DFT results

* NaGeN [P6_3mc]: PBEsol unit-cell volume 84.64 Å³, number of formula units Z 2
* ZnNiSi6N6 [Fm-3m]: r2SCAN unit-cell volume (56 atoms) 1599 Å³, volume per atom 28.55 Å³